Simulation summary

MgPdPtAl (space group F4̄3m) by r2SCAN meta-GGA → interband ε2 (3 eV) 6.7, interband ε2 (5 eV) 5.3
Ca₄LuO(BO₃)₃ (space group Cm), n-type conduction by HSE06 + spin-orbit coupling → Seebeck coefficient at 300 K (doping 1e+18 per cm³) -422 μV/K, Seebeck coefficient at 300 K (doping 1e+19 per cm³) -230 μV/K, Seebeck coefficient at 300 K (doping 1e+20 per cm³) -79 μV/K, Seebeck coefficient at 300 K (doping 1e+21 per cm³) -21 μV/K
MgSc4RuGa2 (space group R-3m), neutral Sc vacancy (14-fold site), 32-atom cell by r2SCAN meta-GGA → mean outward shift of the defect site's first shell of neighbours -0.029 Å, largest shift of a host atom 0.283 Å
stannite Cu₂ZnGeS₄ (space group I4̄2m), lead on the zinc site, 1/4 substitution by HSE06 hybrid DFT (remark: doubtful: it includes the strain energy of another functional's geometry) → substitution energy 2.08 eV
Cu₂AgZn₈ (space group C2/m) by r2SCAN meta-GGA → bulk modulus 110 GPa
Zn2InGa3 (space group C2/m) by r2SCAN meta-GGA → unscreened plasma energy of free electrons 5.62 eV, least unscreened plasma energy over polarisations 4.95 eV, lowest plasmon 12.56 eV, plasmonic quality −ε1/ε2 at 633 nm 0.77, sunlight absorbed by an opaque piece 22 %, daylight through a 10 nm film 11 %
MgTi₄Mn₂ (space group R3̄m), (022̄1) surface plane by r2SCAN meta-GGA → surface energy 1.90 J/m²
LaPd₆In₆ (space group Immm) by r2SCAN meta-GGA → colour CIELAB (L*) 81, colour CIELAB (a*) -2, colour CIELAB (b*) 7, colour CIELAB (C*) 7
LiRaZr₂F₁₁ (space group I4/m) by r2SCAN meta-GGA → nearest neighbours (Li–F) 1.95 Å, nearest neighbours (Zr–F) 2.00 Å, nearest neighbours (Ra–F) 2.90 Å
YSc₃ (space group P6₃/mmc) by r2SCAN meta-GGA → site moments (Y) 0.33 μB, site moments (Sc) 0.47 μB
In4SnTe7 (space group Pmn21) by r²SCAN+rVV10 → volume 37.7 Å³ per atom
ZrTaCr (space group Imma) by r2SCAN meta-GGA → states at Fermi level with spin-orbit coupling 1.04 per eV per atom, cohesive energy with spin-orbit coupling 5.46 eV/atom
sarcopside-type Co₃(PO₄)₂, absolute temperature 300 K by r²SCAN+U → lattice thermal conductivity 4.3 W/(m K), isotopically pure lattice thermal conductivity 4.3 W/(m K), lattice thermal conductivity in 100 nm grains 3.3 W/(m K), lattice thermal diffusivity 1.7 mm²/s, isochoric heat capacity 2.52 MJ/(m³ K), heat capacity weighted anharmonic linewidth percent of frequency 2.2
IrSn₄ (space group P3₁21), absolute temperature 300 K by r2SCAN meta-GGA → cubic forces at classical thermal displacements percent of harmonic 18, four phonon percent of heat carrying phonons scattering 4, tunnelling percent of conductivity 7
Ti₂Nb₃C (space group C2/m) by r2SCAN meta-GGA → volume 15.7 Å³ per atom
Pt5GaSn (space group P4/mmm) by r2SCAN meta-GGA → volume 16.8 Å³ per atom
RaH₂Cl₄ (space group Fddd) by r²SCAN+rVV10 → electron mass (along b) 0.37 m_e, electron mass (along a) 0.43 m_e, electron mass (along c) 0.93 m_e
Ru4CuAl5 (space group P4/mmm) by r2SCAN meta-GGA → density 7.565 g/cm³, mean distance to the nearest neighbour 2.556 Å, lattice constant a 3.014 Å, lattice constant c 14.56 Å, mean distance from the Ru site to its 8 nearest neighbours 2.575 Å
RhAsP (space group P2₁/c) by r²SCAN + spin-orbit coupling (remark: The undoped crystal's own electrons and holes change the coefficient by 10 μV/K or more up to 10¹⁸ per cm³ at 600 K and up to 10¹⁹ at 900 K, and the second set's often at heavier doping and lower temperature too. Those values hang on the gap, and on giving electrons and holes the same relaxation time. r2SCAN usually makes a gap too narrow. HSE06 gives these bands a gap of 0.87 eV) → undoped conductivity over relaxation time (third, 300 K) 3.4e-05 ×10¹⁸ per Ω m s, undoped conductivity over relaxation time (third, 600 K) 0.036 ×10¹⁸ per Ω m s, undoped conductivity over relaxation time (third, 900 K) 0.51 ×10¹⁸ per Ω m s
Ca₃Pd₂P₃ (space group Cmcm) by r2SCAN meta-GGA → bulk modulus 73 GPa
CsNd₂CuSe₄ (space group P2/m) by HSE06 hybrid DFT → density 5.57 g/cm³, energy above competing phases 42 meV/atom
Ir3Ge7-type Mo₃Sb₇ by BLYP → energy of formation 0.19 eV per atom
Hf₂TiNi₂ (space group P4/mbm) by r2SCAN meta-GGA → permittivity at 633 nm (ε1) -3.7, permittivity at 633 nm (ε2) 18
YPdAl₅ (space group P4/mmm) by r2SCAN meta-GGA → density 4.303 g/cm³, mean distance to the nearest neighbour 2.677 Å, lattice constant a 4.303 Å, lattice constant c 6.882 Å, mean distance from the Pd site to its 8 nearest neighbours 2.557 Å